Compound	Space group	Method	Result
La2Cu(SeO3)4	P21/c	DFT-r2SCAN	Cv (T = 50 K) 89 J/(mol K); Cv (T = 100 K) 188 J/(mol K); Cv (T = 200 K) 302 J/(mol K); Cv (T = 298 K) 365 J/(mol K); Cv (T = 600 K) 437 J/(mol K); Cv (T = 1000 K) 460 J/(mol K)
nickel manganese platinum oxide Ni2MnPtO8	#10	r2SCAN+U	vibrational entropy S_vib at T = 50 K 7 J/(mol K); vibrational entropy S_vib at T = 100 K 36 J/(mol K); vibrational entropy S_vib at T = 200 K 118 J/(mol K); vibrational entropy S_vib at T = 298 K 196 J/(mol K); vibrational entropy S_vib at T = 600 K 372 J/(mol K); vibrational entropy S_vib at T = 1000 K 517 J/(mol K)
ScRhIrSn intermetallic	#119	DFT-r2SCAN	E_above_hull 0.0 meV atom⁻¹; crystal binding energy relative to isolated atoms 5.82 eV/atom; D(E_F) 0.23 per eV per atom; bare linear specific-heat coefficient γ_b 2.16 mJ/(mol K²); mass per unit volume 11.56 g/cm^3; formation energy with SOC -0.838 eV/atom
Y6SiS5	C2/m	DFT-r2SCAN	E_above_hull 0.0 meV atom⁻¹; crystal binding energy relative to isolated atoms 5.77 eV/atom; D(E_F) 0.35 per eV per atom; bare linear specific-heat coefficient γ_b 9.8 mJ/(mol K²); mass per unit volume 4.57 g/cm^3